At the r2SCANh level, Au1 Lu1 O2 in R-3m, no. 166 (remark: without LO-TO splitting) shows a highest Γ-point phonon frequency of 675 cm^-1.
According to DFT-PBEsol, C4 Mo1 Nb2 Ti1 in I-4m2, no. 119 (remark: without LO-TO splitting) has a highest Γ-point phonon frequency of 629 cm^-1.